## Ir$_2$ZrGa in I4/mmm, #139
r²SCAN results
volume: 15.8 Å³ per atom

## Rb5Ti4O6F9 in C2/m
derived from HSE06, and from the study of self-trapping (r2SCAN, with the carrier's self-interaction removed), with any spin-orbit correction results
calculated band gap, with any spin-orbit shift, less the depth of the self-trapped electron's level: 2.29 eV

## amorphous Ni50B35W15
r²SCAN results
remark: a learned potential made the glass
harmonic heat capacity (500 K): 0.378 J/(g K)
harmonic heat capacity (600 K): 0.387 J/(g K)

## NbPd$_{14}$Au in P4/mmm, #123
r²SCAN results
states at the Fermi level: 0.85 per eV per atom

## Cr$_2$VS$_4$ in Cm, #8
r²SCAN results
vibrational free energy (50 K): 46 meV/atom
vibrational free energy (100 K): 45 meV/atom
vibrational free energy (200 K): 34 meV/atom
vibrational free energy (298 K): 13 meV/atom
vibrational free energy (600 K): -89 meV/atom
vibrational free energy (1000 K): -283 meV/atom

## Ni$_3$Cu$_2$Zn$_4$ in C2/m, #12
r²SCAN results
unscreened plasma energy of free electrons: 6.12 eV
least unscreened plasma energy over polarisations: 5.43 eV
lowest plasmon: 11.41 eV
plasmonic quality −ε1/ε2 at 633 nm: 0.62
sunlight absorbed by an opaque piece: 32 %
daylight through a 10 nm film: 34 %

## (SF3)(BF4) in I23
r2SCAN+rVV10 results
density: 1.31 g/cm³
energy above competing phases: 33 meV/atom
cohesive energy: 4.05 eV/atom

## In$_2$Al$_2$P$_3$Sb in R3m, #160
r²SCAN results
lowest optical phonon at the zone centre (negative if imaginary): 44.80 cm⁻¹

## Na$_4$Cd$_2$Si$_3$O$_{10}$ in C2/c, #15
r2SCAN shifted to the HSE06 gap results
onset of direct absorption at 1 per μm: 5.27 eV
calculated onset above band gap: 0.80 eV
onset of direct absorption at 10 per μm: 5.93 eV
direct absorption at 589 nm: 0.00 per μm
efficiency of an ideal solar cell 0.5 μm thick by direct absorption: 0.0 %

## V$_2$NiH$_6$ in Cm, #8, nonmagnetic calculation
r²SCAN results
density: 5.01 g/cm³
cohesive energy: 3.20 eV/atom
states at Fermi level: 0.509 per eV per atom

## Ti$_2$InC in R$\bar{3}$m, #166
r²SCAN results
interband ε2 (3 eV): 15
interband ε2 (5 eV): 10

## rutile RuO$_2$(100) on β-Ba$_2$TiO$_4$(10$\bar{1}$)
r2SCAN+rVV10 results
shortest distance across: 1.87 Å
interface dipole: 2.07 eV

## VMn$_3$Ir$_4$ in Pmmm, #47
r²SCAN results
elastic constant (C44): 174 GPa
elastic constant (C55): 166 GPa
elastic constant (C66): 159 GPa

## Li2ZrF6 in C2/c
HSE results
calculated band gap: 7.96 eV

## SnS2 in R-3m, +1% biaxial strain in the (10-10) plane
HSE06+D3(BJ) results
calculated band gap: 2.21 eV
experimental value: unstrained SnS2 (2H): band gap = 2.18 eV

## SrTaSbO$_6$ in P$\bar{3}$1c, #163
r2SCAN + spin-orbit coupling results
valence spin splitting: 0.00 meV
valence spin splitting coefficient α: 0.00 eV Å
conduction spin splitting: 0.00 meV
conduction spin splitting coefficient α: 0.00 eV Å